| compound | symmetry | theory | result |
|---|---|---|---|
| CePr2I2Br5 | I4/mmm, No. 139 | r2SCAN+U | cell volume V (40 atoms) 1307 Å³; volume per atom 32.67 Å³ |
| Li4Sn | I-42d, No. 122 | r2SCAN | unit cell volume 1494 Å³; number of formula units Z 16 |
| ordered Si0.5Sn0.5 | R-3m, No. 166 | LDA | volume of the unit cell (hexagonal axes, 12 atoms) 312.6 Å³ |
| Hf4CN | I41md, No. 109 | r2SCAN | unit cell volume (24 atoms) 379.7 Å³ |
| RbKLi2Te2 | P4mm, No. 99 | r2SCAN | volume of the unit cell 188.4 Å³; number of formula units Z 1 |
| GeScBiTe4 | F222, No. 22 | r2SCAN | volume of the unit cell 891.1 Å³; number of formula units Z 4 |
| Li2PdCl6 | P-31m | vdW-DF-cx | volume of the unit cell 196.2 Å³; number of formula units Z 1; volume per atom 21.80 Å³ |
| Zr2Co2Al | Immm, No. 71 | EAM (force field) | volume of the unit cell (Z = 2) 166.4 Å³ |
| CsCl3 | R-3m, No. 166 | r2SCAN | conventional cell volume (hexagonal axes, Z = 3) 594.7 Å³; volume per atom 49.56 Å³ |
| Sn2PbCdS4 | P4/mmm, No. 123 | PBEsol | volume of the conventional unit cell (8 atoms) 185.8 Å³ |
| HfSSe | P-3m1 | PET-OMat-S+D3(BJ) (machine-learned potential) | volume of the conventional unit cell 137.4 Å³; number of formula units Z 2; volume per atom 22.90 Å³ |
| GaAl2N3 | P3m1 | PBEsol | unit cell volume (6 atoms) 64.66 Å³ |
| Hf2SiB6 | P6/mmm, No. 191 | r2SCAN | volume of the conventional unit cell (Z = 1) 87.16 Å³ |
| SrRh6Bi4 | P-6m2, No. 187 | r2SCAN | conventional cell volume 219.7 Å³; number of formula units Z 1 |
| α-calcium fluoride | - | MACE-MPA-0 (machine-learned potential) | unit cell volume (12 atoms) 169.4 Å³ |
| FeCu4S4 | I-42m, No. 121 | PBEsol | cell volume 292.2 Å³; number of formula units Z 2; volume per atom 16.24 Å³ |
| NaIn3As2Se2 | P-4m2, No. 115 | r2SCAN | unit cell volume 237.1 Å³; number of atoms in the cell 8 |
| Ca3SnTe4 | Cmmm, No. 65 | HSE06 | conventional cell volume 523.5 Å³; number of atoms in the cell 16 |
| VMo4Ge3 | I4/mcm, No. 140 | r2SCAN | volume of the unit cell (Z = 4) 470.3 Å³ |
| Hg2Be2SeTe3 | P3m1, No. 156 | PET-OMat-S (machine-learned potential) | cell volume 223.9 Å³; number of formula units Z 1 |
| RuCu2 | P-3m1 | LAK | volume of the unit cell (Z = 1) 39.18 Å³; volume per atom 13.06 Å³ |
| Mg3BeAl8O16 | P63mc | r2SCAN | unit cell volume 511.8 Å³; number of formula units Z 2 |
| CaCuP | P63/mmc, No. 194 | PBEsol | cell volume V (Z = 2) 107.4 Å³ |
| WMo3Se8 | Pmm2, No. 25 | rev-vdW-DF2 | unit cell volume 247.1 Å³; number of formula units Z 1; volume per atom 20.59 Å³ |